{"formula": "La3SnO3", "sg": "C2/m", "xc": "DFT-r2SCAN", "heat of formation [eV/atom]": -2.89}
{"formula": "Ni3As2O8", "sg": "P-1", "xc": "r2SCAN+rVV10", "remark": "doubtful: it includes the strain energy of another functional's geometry", "heat of formation [eV/atom]": -1.26, "experiment": "Ni3As2O8 (phase not stated): formation enthalpy = -1849.3 kJ/mol (298.15 K)"}
{"formula": "intermetallic ZrNbMo14", "sg": "Cmmm, #65", "xc": "DFT-r2SCAN", "heat of formation [eV/atom]": -0.02}
{"formula": "Cs3(BF4)F2", "sg": "Cmc21", "xc": "DFT-r2SCAN", "heat of formation [eV/atom]": -3.04}
{"formula": "LaAuZnGe2", "sg": "I-4m2", "xc": "DFT-r2SCAN", "heat of formation [eV/atom]": -0.59}
{"formula": "intermetallic Ta3Mn8In", "sg": "P3m1, #156", "xc": "DFT-r2SCAN", "heat of formation [eV/atom]": -0.04}
{"formula": "intermetallic TiWTc2", "sg": "Fm-3m, #225", "xc": "DFT-r2SCAN", "heat of formation [eV/atom]": -0.45}
{"formula": "intermetallic Cr5Mn4", "sg": "I4/mmm, #139", "xc": "DFT-r2SCAN", "heat of formation [eV/atom]": 0.04}
{"formula": "Hg2ZnO2(SeO4)", "sg": "P-1, #2", "xc": "DFT-r2SCAN", "heat of formation [eV/atom]": -0.81}
{"formula": "CrB-type PrNi", "xc": "vdW-DF2", "heat of formation [eV/atom]": -0.45, "experiment": "formation enthalpy = -56.2 kJ/mol (CrB type)"}
{"formula": "strontium magnesium oxide SrMg2O3", "sg": "Immm, #71", "xc": "DFT-PBEsol", "heat of formation [eV/atom]": -2.71}
{"formula": "MgO4", "sg": "P2/m", "xc": "rVV10", "heat of formation [eV/atom]": -0.88}